DFT results

When hexagonal Al₂PtZr₆ (space group P-62m, hexagonal) is calculated with MACE-MPA-0 (machine-learned potential), the unit-cell volume is 186.8 Å³, the number of formula units Z is 1 and the volume per atom is 20.75 Å³.
When monoclinic YSiF₇ (space group P2₁, monoclinic) is calculated with r2SCAN meta-GGA, the unit-cell volume is 222.3 Å³ and the number of formula units Z is 2.
We ran r2SCAN meta-GGA on PdPt3Ag4 (space group C222) and found that its unit-cell volume is 257.6 Å³ and its number of atoms in the cell is 16.
We ran HSE06 hybrid DFT on Mg6PbO8 (space group Fm-3m) and found that its unit-cell volume (60 atoms) is 636.5 Å³.
We ran AM05 on monoclinic Ru₂Mo (space group C2/m, monoclinic) and found that its unit-cell volume is 167.7 Å³, its number of formula units Z is 4 and its volume per atom is 13.97 Å³.
We ran MACE-MPA-0+D3(BJ) (machine-learned potential) on B2 CaO and found that its unit-cell volume is 24.56 Å³, its number of atoms in the cell is 2 and its volume per atom is 12.28 Å³.
We ran r2SCAN meta-GGA on tetragonal Th₅PSe₄ (space group I4/m, tetragonal) and found that its unit-cell volume (20 atoms) is 521.4 Å³.
When half-Heusler PdZrGe is calculated with r2SCAN+rVV10, the unit-cell volume (12 atoms) is 228.6 Å³.
When hexagonal HgCsBO₃ (space group P-6, hexagonal) is calculated with r2SCAN+rVV10, the unit-cell volume is 115.1 Å³ and the number of formula units Z is 1.
We ran r2SCAN+rVV10 on orthorhombic MoMg₃N₄ (space group Pmn2₁, orthorhombic) and found that its unit-cell volume (Z = 2) is 203.2 Å³.
When monoclinic AlBa₂LiS₄ (space group P2₁/m, monoclinic) is calculated with r2SCAN+rVV10, the unit-cell volume (16 atoms) is 393.6 Å³.
We ran rev-vdW-DF2 on trigonal WNbSSe₃ (space group P3m1, trigonal) and found that its unit-cell volume (6 atoms) is 123.5 Å³.
We ran DFT-LDA on tetragonal SnCu₂MgS₄ (space group P-42m, tetragonal) and found that its unit-cell volume is 156.9 Å³ and its number of formula units Z is 1.
We ran DFT-LDA on rhombohedral AlScN₂ (space group R-3m, rhombohedral) and found that its unit-cell volume (hexagonal axes) is 113.9 Å³, its number of formula units Z is 3 and its volume per atom is 9.490 Å³.
When Ca2MnSbO6 (space group P-1) is calculated with r2SCAN+U, the unit-cell volume is 234.6 Å³ and the number of atoms in the cell is 20.
We ran r2SCAN+rVV10 on CuGaGeP3 (space group Pmna) and found that its unit-cell volume (24 atoms) is 458.9 Å³.
When orthorhombic AgPSe (space group Pnma, orthorhombic) is calculated with PET-OMat-S (machine-learned potential), the unit-cell volume (12 atoms) is 280.9 Å³ and the volume per atom is 23.41 Å³.
We ran r2SCAN meta-GGA on rhombohedral UB₂C (space group R-3m, rhombohedral) and found that its unit-cell volume (hexagonal axes) is 407.2 Å³, its number of atoms in the cell is 36 and its volume per atom is 11.31 Å³.
We ran r2SCAN meta-GGA on orthorhombic Pt₂Pd₅V (space group Pbam, orthorhombic) and found that its unit-cell volume is 235.8 Å³ and its number of formula units Z is 2.
When orthorhombic CdTa₃N (space group Cmcm, orthorhombic) is calculated with MACE-MPA-0 (machine-learned potential), the unit-cell volume is 313.4 Å³, the number of formula units Z is 4 and the volume per atom is 15.67 Å³.
We ran rev-vdW-DF2 on monoclinic W₂SeTe₃ (space group C2/m, monoclinic) and found that its unit-cell volume (24 atoms) is 582.7 Å³.
When Mg4Sb2O9 (space group P-3c1) is calculated with HSE06 hybrid DFT, the unit-cell volume (Z = 2) is 322.2 Å³ and the volume per atom is 10.74 Å³.
We ran MACE-MPA-0 (machine-learned potential) on Rh3GeBi2 (space group Cmc21) and found that its unit-cell volume is 465.9 Å³ and its number of formula units Z is 4.
We ran PET-OMAD-S (machine-learned potential) on CuPt-ordered Ga2PAs (space group R3m) and found that its unit-cell volume (hexagonal axes, 12 atoms) is 256.5 Å³.